According to r2SCAN+rVV10, amorphous SiON (35.1 at.% Si, 54.5 at.% O and 10.4 at.% N) (remark: a learned potential made the glass; the cells have voids) has a density of 2.40 g/cm3.
According to r2SCAN+rVV10, Nb2NiSe2S4 (C2/m, No. 12) (300 K) has an intragrain lattice thermal conductivity along a for a grain size of 100 nm of 1.1 W/mK, an intragranular κ_lat along the b axis (grain size 100 nm) of 18 W/mK and a lattice thermal conductivity along the c axis within a single 100 nm grain of 4.8 W/mK.
At the CHGNet 0.3.0 (machine-learned potential) level, Al4N2PAs (I-4, No. 82) shows a maximum phonon frequency at Γ (simulation cell) of 458.9 cm-1.
At the a dielectric-dependent hybrid with spin–orbit coupling level, the interface of YScO3 with Ba0.5Sr0.5Sn0.25Ti0.75O3, pseudomorphic on Ba0.5Sr0.5Sn0.25Ti0.75O3(001) shows a hole barrier from YScO3 into Ba0.5Sr0.5Sn0.25Ti0.75O3 of -0.055 eV, a calculated energy gap of YScO3 of 6.559 eV and a calculated energy gap of Ba0.5Sr0.5Sn0.25Ti0.75O3 of 3.589 eV.
According to r2SCAN, SrAu2Sb (Cmcm) has a closest Au–Au contact distance of 2.83 Å, a distance between the nearest gold and antimony atoms of 2.93 Å and a distance between the nearest strontium and gold atoms of 3.25 Å.
At the r2SCAN with spin–orbit coupling level, valence-band holes in Pb3GeO5 (P21, No. 4) shows an absolute Seebeck coefficient S(T = 600 K) at doping level N = 1e+18 cm⁻³ of 695 μV K⁻¹, an absolute Seebeck coefficient S(T = 600 K) at doping level N = 1e+19 cm⁻³ of 497 μV K⁻¹, an absolute Seebeck coefficient S(T = 600 K) at doping level N = 1e+20 cm⁻³ of 303 μV K⁻¹ and an absolute Seebeck coefficient S(T = 600 K) at doping level N = 1e+21 cm⁻³ of 130 μV K⁻¹.
According to r2SCAN, Sr4V2O9 (P-3c1) (remark: has imaginary modes) has a phonon ω_min (imaginary modes negative) of -86 cm-1 and a phonon cutoff frequency of 744 cm-1.
According to r2SCAN+rVV10, Cu3TaTe3S (R3m, No. 160) (300 K) has a 50% thermal conductivity accumulation frequency at 100 nm grain size of 43 cm-1 and a 90% thermal conductivity accumulation frequency at 100 nm grain size of 66 cm-1.
At the r2SCAN level, intermetallic BaNiAl6 (P4/mmm, No. 123) shows a wavelength of the reflectance dip of 660 nm and a reflectance at the dip minimum of 47 %.
According to r2SCAN+D3(BJ), the magnesium cadmium oxide Mg2CdO3 (Immm, No. 71) has a low-frequency dielectric constant of 17.0.
At the r2SCAN with HSE06 band edges level, YNi on BAs(110) (remark: this method failed its lab check) shows a Schottky barrier to the conduction band of 1.40 eV and a Schottky barrier to the valence band of 0.36 eV.
According to HSE06, Al2Si2O7 (C2/m, No. 12) has a calculated direct band gap of 7.30 eV and a calculated band gap with SOC of 7.30 eV.
At the r2SCAN+U level, weberite Na2CuInF7 shows a volume per atom of 12.8 A^3/atom.
According to r2SCAN+U, the bismuth manganese fluoride Bi2MnF11 (C2/c, No. 15) has a plasma energy ħω_p of 1.78 eV, an RMS Fermi velocity of 4.00 ×10⁵ m/s, a product of resistivity and mean free path of 64.0 ×10⁻¹⁶ Ω m², a minimum plasma energy ħω_p of 1.42 eV, a maximum plasma frequency of 2.09 eV and a product of bulk resistivity and mean free path (ρ0λ) along the optimal axis of 51.3 ×10⁻¹⁶ Ω m².
According to r2SCAN, intermetallic MgAg2Ga5 (Pbam, No. 55) has an E_form of 0.04 eV per atom.
According to HSE06, C4H20Cl4CoN2O4 (P-1, No. 2) has a magnitude of the largest Co magnetic moment within atomic spheres of 2.63 μ_B.
At the r2SCAN+rVV10 level, the thallium mercury selenide Tl2Hg3Se4 (C2/c, No. 15) shows an energy above the ground-state hull of 0.0 meV atom⁻¹, a cohesive energy per atom of 2.30 eV per atom, a density of 8.83 g/cm3 and a ΔHf (incl. SOC) of -0.312 eV per atom.
At the r2SCAN level, the barium nickel silicide BaNi2Si2 (Cmcm, No. 63) shows an interband imaginary permittivity ε″ at 0.5 eV of 21, an interband imaginary permittivity ε″ at 0.75 eV of 16, an interband imaginary permittivity ε″ at 1 eV of 14, an interband imaginary permittivity ε″ at 1.25 eV of 24, an interband imaginary permittivity ε″ at 1.5 eV of 22 and an interband imaginary permittivity ε″ at 2 eV of 14.
According to r2SCAN, the copper magnesium oxide CuMg3O4 (I4/mmm, No. 139) has a density of 4.50 g/cm3, an E_hull (compound itself excluded from the hull) of 44 meV atom⁻¹ and a cohesive energy per atom of 4.93 eV per atom.
At the r2SCAN+rVV10 level, Ca4As2Se (Fd-3m, No. 227) shows a bandgap pressure coefficient αP of -18.5 meV/GPa, a calculated volume deformation potential of the band gap aV of 0.71 eV, a calculated slope of the minimum direct gap vs. ln(V/V0) of 0.71 eV and a bulk modulus of 38.5 GPa.
At the PET-OMat-S (machine-learned potential) level, Mn2Ti2CSi2 (I4/mmm, No. 139) (remark: without LO-TO splitting) shows a highest phonon wavenumber at q = 0 (without LO–TO splitting) of 737 cm-1.
At the r2SCAN level, intermetallic ZrIr (Cmcm, No. 63) shows a R at λ = 450 nm of 48 %, a R at λ = 550 nm of 51 %, a R at λ = 633 nm of 53 % and a R at λ = 650 nm of 54 %.
At the r2SCAN+rVV10 with HSE06 band edges level, Te(10-10) on an AlInP2(001) [zincblende (100)] substrate shows a hole barrier from Te into AlInP2 of 1.26 eV and an electron barrier from AlInP2 into Te of -0.52 eV.
According to HSE06, the barium palladium phosphide BaPd2P4 (I4/mmm, No. 139) has a softest optical mode frequency at q = 0 (negative if unstable) of 73.89 cm-1.